Computed values

1. monoclinic rubidium calcium copper chloride (Rb$_{3}$Ca$_{2}$CuCl$_{9}$) (space group C2/m): r2SCAN+rVV10 electron density of states mass 2.8 m_e, effective density of conduction states at 300 K 1.2e+20 per cm³, distance to the next conduction band of its spin 4.36 eV, distance to the conduction bottom of the other spin 4.40 eV, hole mass 7.3 m_e, hole density of states mass 4.9 m_e
2. monoclinic rubidium thallium molybdenum chloride (RbTl$_{2}$MoCl$_{8}$) (space group P2/m): r2SCAN+U+rVV10 electron density of states mass 3.1 m_e, effective density of conduction states at 300 K 1.4e+20 per cm³, distance to the next conduction band of its spin 0.21 eV, hole mass 1.8 m_e, hole density of states mass 3.7 m_e, effective density of valence states at 300 K 1.8e+20 per cm³
3. cubic FeBiSrRaO$_{6}$ (space group F-43m): r2SCAN+U electron density of states mass 0.24 m_e, effective density of conduction states at 300 K 3e+18 per cm³, distance to the next conduction band of its spin 1.39 eV, hole mass 0.68 m_e, hole density of states mass 1.8 m_e, effective density of valence states at 300 K 5.9e+19 per cm³
4. C18H16N6 (space group P21/c): r2SCAN+rVV10 electron density of states mass 8.2 m_e, effective density of conduction states at 300 K 5.9e+20 per cm³, distance to the next conduction band 0.00 eV, hole mass 21 m_e, hole density of states mass 15 m_e, effective density of valence states at 300 K 1.4e+21 per cm³
5. K6MgO4 (space group P63mc): r2SCAN meta-GGA electron density of states mass 0.58 m_e, effective density of conduction states at 300 K 1.1e+19 per cm³, distance to the next conduction band 1.52 eV, hole mass 4.1 m_e, hole density of states mass 3.7 m_e, effective density of valence states at 300 K 1.8e+20 per cm³
6. cubic InO$_{2}$H (space group P2$_{1}$3): r2SCAN meta-GGA electron density of states mass 0.24 m_e, effective density of conduction states at 300 K 2.9e+18 per cm³, distance to the next conduction band 4.96 eV, hole mass 2.5 m_e, hole density of states mass 14 m_e, effective density of valence states at 300 K 1.4e+21 per cm³
7. orthorhombic CdTl$_{2}$Br$_{2}$Cl$_{2}$ (space group Ama2): r2SCAN+rVV10 electron density of states mass 1.1 m_e, effective density of conduction states at 300 K 2.9e+19 per cm³, distance to the next conduction band 0.01 eV, hole mass 0.95 m_e, hole density of states mass 0.91 m_e, effective density of valence states at 300 K 2.2e+19 per cm³
8. C16H11NOS (space group Cc): r2SCAN+rVV10 electron density of states mass 9.6 m_e, effective density of conduction states at 300 K 7.5e+20 per cm³, distance to the next conduction band 0.00 eV, hole mass 11 m_e, hole density of states mass 10 m_e, effective density of valence states at 300 K 8.5e+20 per cm³
9. orthorhombic MgLi$_{2}$GeSe$_{4}$ (space group Pmn2$_{1}$): r2SCAN meta-GGA electron density of states mass 1.2 m_e, effective density of conduction states at 300 K 3.3e+19 per cm³, distance to the next conduction band 0.00 eV, hole mass 1.3 m_e, hole density of states mass 2.1 m_e, effective density of valence states at 300 K 7.8e+19 per cm³
10. tetragonal calcium lanthanum hydride (CaLaH$_{5}$) (space group I4$_{1}$md): r2SCAN meta-GGA electron density of states mass 0.89 m_e, effective density of conduction states at 300 K 2.1e+19 per cm³, distance to the next conduction band 2.07 eV, hole mass 0.46 m_e, hole density of states mass 0.46 m_e, effective density of valence states at 300 K 7.9e+18 per cm³
11. CaSb2Te4 (space group R-3m): r2SCAN+rVV10 electron density of states mass 0.25 m_e, effective density of conduction states at 300 K 3e+18 per cm³, distance to the next conduction band 0.20 eV, hole mass 0.42 m_e, hole density of states mass 0.38 m_e, effective density of valence states at 300 K 6e+18 per cm³
12. orthorhombic thallium actinium iron oxide (TlAcFe$_{2}$O$_{6}$) (space group Imm2): r2SCAN+U electron density of states mass 0.37 m_e, effective density of conduction states at 300 K 5.7e+18 per cm³, distance to the next conduction band of its spin 1.80 eV, hole mass 1.1 m_e, hole density of states mass 2.0 m_e, effective density of valence states at 300 K 6.9e+19 per cm³
13. triclinic AuSb$_{2}$Xe$_{2}$F$_{12}$ (space group P-1): r2SCAN+rVV10 electron density of states mass 15 m_e, effective density of conduction states at 300 K 1.5e+21 per cm³, distance to the next conduction band of its spin 2.51 eV, hole mass 24 m_e, hole density of states mass 14 m_e, effective density of valence states at 300 K 1.4e+21 per cm³
14. ZnCoO(PO4) (space group P-1): r2SCAN+U electron density of states mass 11 m_e, effective density of conduction states at 300 K 8.9e+20 per cm³, distance to the next conduction band of its spin 0.00 eV, hole mass 1.8 m_e, hole density of states mass 2.7 m_e, effective density of valence states at 300 K 1.1e+20 per cm³
15. monoclinic LaGeSe$_{3}$ (space group P2$_{1}$/c): r2SCAN+rVV10 electron density of states mass 0.97 m_e, effective density of conduction states at 300 K 2.4e+19 per cm³, distance to the next conduction band 0.27 eV, hole mass 0.99 m_e, hole density of states mass 1.1 m_e, effective density of valence states at 300 K 2.7e+19 per cm³
16. RbCdRuCl6 (space group C2): r2SCAN+rVV10 electron density of states mass 6.6 m_e, effective density of conduction states at 300 K 4.3e+20 per cm³, distance to the next conduction band of its spin 0.00 eV, distance to the conduction bottom of the other spin 1.35 eV, hole mass 11 m_e, hole density of states mass 7.9 m_e
17. N3H13S2O8 (space group C2/c): r2SCAN+rVV10 electron density of states mass 0.52 m_e, effective density of conduction states at 300 K 9.3e+18 per cm³, distance to the next conduction band 1.44 eV, hole mass 28 m_e, hole density of states mass 20 m_e, effective density of valence states at 300 K 2.3e+21 per cm³
18. Sn5TeSe4 (space group I4): r2SCAN+rVV10 electron density of states mass 1.8 m_e, effective density of conduction states at 300 K 5.9e+19 per cm³, distance to the next conduction band 0.37 eV, hole mass 0.31 m_e, hole density of states mass 1.6 m_e, effective density of valence states at 300 K 5.1e+19 per cm³
19. tetragonal Co$_{2}$Na$_{5}$S$_{4}$Br (space group I4mm): r2SCAN meta-GGA electron density of states mass 10 m_e, effective density of conduction states at 300 K 8.5e+20 per cm³, distance to the next conduction band of its spin 0.02 eV, hole mass 2.6 m_e, hole density of states mass 11 m_e, effective density of valence states at 300 K 8.9e+20 per cm³
20. C12H14N2O8S2 (space group P21/c): r2SCAN+rVV10 electron density of states mass 9.5 m_e, effective density of conduction states at 300 K 7.4e+20 per cm³, distance to the next conduction band 0.00 eV, hole mass 45 m_e, hole density of states mass 18 m_e, effective density of valence states at 300 K 2e+21 per cm³
21. monoclinic rubidium scandium indium sulfide (Rb$_{3}$Sc$_{2}$InS$_{6}$) (space group C2/m): r2SCAN+rVV10 electron density of states mass 3.2 m_e, effective density of conduction states at 300 K 1.4e+20 per cm³, distance to the next conduction band 0.62 eV, hole mass 1.5 m_e, hole density of states mass 2.6 m_e, effective density of valence states at 300 K 1.1e+20 per cm³
22. triclinic PoCl$_{6}$F$_{2}$ (space group P-1): r2SCAN+rVV10 electron density of states mass 1.1 m_e, effective density of conduction states at 300 K 3e+19 per cm³, distance to the next conduction band 1.31 eV, hole mass 5.9 m_e, hole density of states mass 8.4 m_e, effective density of valence states at 300 K 6.1e+20 per cm³
23. rhombohedral FrIF$_{6}$ (space group R-3): r2SCAN meta-GGA electron density of states mass 6.5 m_e, effective density of conduction states at 300 K 4.1e+20 per cm³, distance to the next conduction band 0.10 eV, hole mass 12 m_e, hole density of states mass 17 m_e, effective density of valence states at 300 K 1.8e+21 per cm³